Computed values

1. intermetallic Nb$_4$W$_3$ (R-3m, #166), (0001) face, 6.5 Å slab: PBEsol+DMFT Sommerfeld coefficient γ 32.585 mJ/(mol K²)
2. scandium titanium nitride ScTi$_2$N$_3$ (P-3m1, #164), at the lattice parameters of ScHf$_2$N$_3$: PBEsol+DMFT Sommerfeld coefficient γ 7.074 mJ/(mol K²)
3. intermetallic TiCu$_3$ (Pm-3m, #221), at the lattice parameters of TiPd$_3$: PBEsol+DMFT Sommerfeld coefficient γ 29.024 mJ/(mol K²)
4. Fe4IrCuGe2 (P-4m2): PBEsol+DMFT Sommerfeld coefficient γ 182.16 mJ/(mol K²)
5. hafnium titanium chromium nitride Hf$_2$TiCrN$_4$ (P2/m, #10): PBEsol+DMFT Sommerfeld coefficient γ 21.712 mJ/(mol K²)
6. vanadium tin antimonide V$_2$SnSb (Pmmm, #47), 1/1 superlattice: PBEsol+DMFT Sommerfeld coefficient γ 9.260 mJ/(mol K²)
7. Pt2RhSc (C2/m): PBEsol+DMFT Sommerfeld coefficient γ 7.964 mJ/(mol K²)
8. Ti2CoGa3 (P63/mmc): PBEsol+DMFT Sommerfeld coefficient γ 34.836 mJ/(mol K²)
9. ZrNb2ReS8 (P3m1), (0001) plane strained biaxially by +1.6%: PBEsol+DMFT (remark: doubtful: the k-mesh, or the interpolation on it, may be too coarse) Sommerfeld coefficient γ 23.72 mJ/(mol K²)
10. Ir2Co4Pt (C2): PBEsol+DMFT Sommerfeld coefficient γ 83.30 mJ/(mol K²)
11. Ir3Co (I4/mmm), +2% uniaxial strain along [001]: PBEsol+DMFT Sommerfeld coefficient γ 15.508 mJ/(mol K²)
12. calcium titanium oxide CaTi$_2$O$_4$ (Cmcm, #63), +4.5% [100]/[001] shear strain: PBEsol+DMFT Sommerfeld coefficient γ 10.927 mJ/(mol K²)
13. strontium rhodium boride SrRh$_2$B$_2$ (Fddd, #70), (010) face, 4.7 Å slab: PBEsol+DMFT Sommerfeld coefficient γ 6.575 mJ/(mol K²)
14. MoSi2-type Ti$_2$Zn (I4/mmm, #139): PBEsol+DMFT Sommerfeld coefficient γ 8.709 mJ/(mol K²)
15. FePdAl2 (P4/mmm), (110) surface, 8.3 Å film: PBEsol+DMFT Sommerfeld coefficient γ 15.728 mJ/(mol K²)
16. MoTe2 (P21/m): PBEsol+DMFT Sommerfeld coefficient γ 2.487 mJ/(mol K²)